r2SCAN gives Ba2Cu5Al5 in Amm2 an absorption cross section per unit volume of a small sphere in water from 400 to 700 nm of 15 μm²/μm³ and an absorption cross section per unit volume of a small sphere in water from 700 to 1350 nm of 5.0 μm²/μm³.

r2SCAN+rVV10 gives Cs2AuTaSe4 in No. 70 a ⟨q_Bader⟩(Cs) of 0.82 e, a ⟨q_Bader⟩(Au) of -0.16 e, a ⟨q_Bader⟩(Ta) of 1.79 e and a ⟨q_Bader⟩(Se) of -0.82 e.